DFT results

r²SCAN gives the 189Os Mössbauer spectrum of PrOs2 in P63/mmc an average isomer shift relative to a ¹⁸⁹Ir source of -1.32 mm/s. r2SCAN+rVV10 predicts that (NH4)2Cu(C2O4)2 in P21/c has a crystal density of 2.17 g/cc, an E_hull (compound itself excluded from the hull) of 60 meV per atom and an atomization energy per atom of 4.64 eV per atom. r²SCAN predicts that GdOHSe in #11 has a ΔE to next VB (same spin) of 0.19 eV. r2SCAN+rVV10 with HSE06 band edges predicts that C on P's site in Sr5P8 in C2/m (site 4i at 0.29 0 0.74, in the growth that favours it most) has an E_form (EF at midgap) of 3.05 eV. r2SCAN+U gives Np3CaRb2O12 in #12 a ΔEf of -2.70 eV per atom. r²SCAN predicts that Cr3Al2CuS8 in #160 has a mean Bader basin volume V_Bader of Cu of 13.9 Å3, a mean Bader basin volume V_Bader of Al of 5.0 Å3, a mean Bader basin volume V_Bader of Cr of 9.6 Å3 and a mean Bader basin volume V_Bader of S of 24.1 Å3. r²SCAN gives La3RuIn in P21/m a mean atoms-in-molecules (AIM) charge on La of 0.99 e, a mean atoms-in-molecules (AIM) charge on Ru of -1.51 e and a mean atoms-in-molecules (AIM) charge on In of -1.47 e. SevenNet-l3i5 (machine-learned potential) predicts that AlCaGeH in #156 has a frequency of the lowest Γ-point optical mode (negative values denote imaginary frequencies) of 127.4 1/cm.